Co₆Ga₂Hf₃ (Im-3m, #229) was studied in r2SCAN, where its net magnetization equals 0.46 T and its electron spin polarisation at εF equals -37 %.